Computed values

Crystal, Symmetry, Theory, Mean density of states in a window of roughly ±0.2 eV centred on EF [states/eV per atom]
TiPtGe, P4/nmm, r2SCAN, 0.273
NbTa8, I4/mmm, PBEsol, 1.369